First-principles data

## LaSi2NbO8 [I-4m2]
DFT-PBEsol results
long-wavelength index of refraction (isotropic average): 2.149
birefringence (n_e − n_o): 0.085

## LuLiTe2 [P3m1]
DFT-PBEsol results
long-wavelength index of refraction (isotropic average): 2.769
birefringence (n_e − n_o): -0.528

## Y2TlCsSe4 [P-6m2]
DFT-PBEsol results
long-wavelength index of refraction (isotropic average): 2.646
birefringence (n_e − n_o): -0.089

## ZnCdMg2S4 [P3m1]
DFT-PBEsol results
long-wavelength index of refraction (isotropic average): 2.252